formula	symmetry	system	functional	remark	result
Cu<sub>2</sub>InSn<sub>2</sub>	C2/c, monoclinic	-	DFT-r2SCAN	-	reflectance (λ = 450 nm) 80 %; reflectance (λ = 550 nm) 82 %; reflectance (λ = 633 nm) 81 %; reflectance (λ = 650 nm) 81 %
Sr<sub>4</sub>As<sub>2</sub>O	I4/mmm, tetragonal	O self-interstitial, in the growth environment that most promotes this defect	r²SCAN+rVV10 with HSE06 band edges	further charges may be stable	E<sub>form</sub> at the VBM (q = 0) 1.80 eV; E<sub>form</sub> at the VBM (q = -2) 3.32 eV